Computed values

Calculations on C4H10N4S2 in P21/c with rVV10 yield a reciprocal of the direction-averaged inverse hole effective mass of 2.134 mₑ.